DFT results

Within DFT (r2SCAN), Co3Ni4Rh in C2/m (remark: metallic, and in good metals electrons carry most of the heat) is found to have a bulk-to-shear modulus ratio of 2.32, a speed of longitudinal sound waves of 6.06 km/s, a S-wave velocity V_S of 3.17 km/s, an average elastic wave velocity v_m of 3.55 km/s, a Debye characteristic temperature of 473 K and a minimum lattice thermal conductivity κ_min of 1.4 W m-1 K-1.
SrCd(SeO3)2 in P2_1/c was studied in DFT (r2SCAN), where its bulk-to-shear modulus ratio equals 2.04, its speed of longitudinal sound waves equals 3.51 km/s, its S-wave velocity V_S equals 1.91 km/s, its average elastic wave velocity v_m equals 2.13 km/s, its Debye characteristic temperature equals 250 K and its minimum lattice thermal conductivity κ_min equals 0.63 W m-1 K-1.